Simulation summary

## monoclinic HfO2 (P21/c), C on O's site next to interstitial F
DFT (r2SCAN) results
remark: C_O–F_i(+3) can rearrange into a lower defect; C_O–F_i can rearrange into a lower defect; F_i can rearrange into a lower defect
binding energy (positive if they attract) (C_O(+4) + F_i(-1) → C_O–F_i(+3)): 2.41 eV

## BaAlGeN3 (Cc)
hybrid DFT (HSE06) results
energy of formation: -0.85 eV per atom

## Rb2CoBr4 (Pnma)
r2SCAN+U+rVV10 shifted to the HSE06 gap results
onset of direct absorption at 1 per μm: 4.26 eV
calculated onset above band gap: 0.08 eV
onset of direct absorption at 10 per μm: 4.39 eV
direct absorption at 589 nm: 0.00 per μm
efficiency of an ideal solar cell 0.5 μm thick by direct absorption: 0.0 %

## HgZn<sub>3</sub>(CO<sub>3</sub>)<sub>4</sub> (R32, no. 155)
DFT (r2SCAN) results
distance to the next valence band: 0.12 eV

## lanthanum gallium aluminum oxide La<sub>2</sub>GaAlO<sub>6</sub> (R-3, no. 148)
evGW0 from r2SCAN results
least direct gap by evGW0: 7.41 eV

## Mg<sub>3</sub>Te<sub>2</sub>Se (Immm, no. 71)
r2SCAN+SOC results
volume: 24.4 Å³ per atom

## La<sub>8</sub>AsP<sub>3</sub>S<sub>4</sub> (R-3m, no. 166)
r2SCAN+rVV10 results
wavelength (dip in reflectance): 750 nm
reflectance (dip in reflectance): 2 %

## intermetallic HgBi<sub>2</sub> (P-3m1, no. 164)
DFT (r2SCAN) results
net moment: 0.00 μB per atom